DFT results

crystal & space group & theory & result \\
\hline
orthorhombic WMoS₃Se & #31 & rVV10 & conventional cell volume (12 atoms) 231.5 Å³; volume per atom 19.29 Å³ \\
α-PbO2-type GeO₂ & - & r2SCAN & conventional cell volume (12 atoms) 110.0 Å³ \\
hexagonal LuTe & #194 & r2SCAN & conventional cell volume (4 atoms) 110.3 Å³ \\
monoclinic SmSbS₃ & #14 & r2SCAN & conventional cell volume (Z = 4) 485.8 Å³ \\
triclinic Bi₄Fe₃CrO₁₂ & #1 & r2SCAN & conventional cell volume (20 atoms) 245.6 Å³ \\
orthorhombic K₂GeAs₂ & #72 & r2SCAN & conventional cell volume 617.5 Å³; number of atoms in the cell 20 \\
SrGeV2O8 & P-3 & r2SCAN & conventional cell volume (Z = 1) 163.2 Å³ \\
hexagonal ZrTe & #187 & PBEsol & conventional cell volume (2 atoms) 46.68 Å³; volume per atom 23.34 Å³ \\
Al2Te3 & R-3c & PBEsol & conventional cell volume (hexagonal axes) 792.0 Å³; number of formula units Z 6; volume per atom 26.40 Å³ \\
trigonal TlCdCrCl₆ & #149 & MACE-MPA-0 (machine-learned potential) & conventional cell volume (9 atoms) 274.5 Å³ \\
monoclinic Pt₃AgO & #10 & r2SCAN & conventional cell volume (80 atoms) 1166 Å³ \\
monoclinic Tl₂AgRuCl₆ & #12 & r2SCAN+rVV10 & conventional cell volume (40 atoms) 990.4 Å³ \\